Simulation summary

1. SrGa2SiN4 (I-42m, No. 121): r2SCAN volume of the unit cell (16 atoms) 194.7 Å³
2. sodium lithium zinc sulfide (NaLiZnS2) (P3m1, No. 156): r2SCAN unit cell volume 90.95 Å³, number of formula units Z 1, volume per atom 18.19 Å³